First-principles data

crystal & symmetry & method & imaginary part of the interband dielectric function at 0.5 eV & imaginary part of the interband dielectric function at 0.75 eV & imaginary part of the interband dielectric function at 1 eV & imaginary part of the interband dielectric function at 1.25 eV & imaginary part of the interband dielectric function at 1.5 eV & imaginary part of the interband dielectric function at 2 eV \\
\hline
Al2 Au1 Ru1 & Cmmm, no. 65 & DFT-r2SCAN & 32 & 28 & 18 & 15 & 15 & 9.5 \\